Computed values

crystal & symmetry & functional & total spin moment per formula unit [μB] \\
\hline
PdTe₄ & C2 & r2SCAN+rVV10 & 0.00 \\